We ran optPBE-vdW on NbRh (space group Pm-3m) (remark: without LO-TO splitting) and found that its highest phonon wavenumber at q = 0 (without LO–TO splitting) is 46 cm^-1.